DFT results

BaSi2O5 (Pnma), electrons by HSE06+SOC → Seebeck coefficient (1e+18 cm⁻³ doping, 900 K) -545 μV K⁻¹, Seebeck coefficient (1e+19 cm⁻³ doping, 900 K) -348 μV K⁻¹, Seebeck coefficient (1e+20 cm⁻³ doping, 900 K) -164 μV K⁻¹
MgZn3S4 (I-42m), electrons by HSE06+SOC → Seebeck coefficient (1e+18 cm⁻³ doping, 900 K) -444 μV K⁻¹, Seebeck coefficient (1e+19 cm⁻³ doping, 900 K) -251 μV K⁻¹, Seebeck coefficient (1e+20 cm⁻³ doping, 900 K) -95 μV K⁻¹